compound  symmetry  functional  states at the Fermi level [per eV per atom]
orthorhombic MnFe₃B₄  Pmm2  DFT (r2SCAN)  0.42